* TiSiAs (space group P4/nmm, no. 129): r2SCAN+rVV10 conventional cell volume (6 atoms) 93.60 Å³, volume per atom 15.60 Å³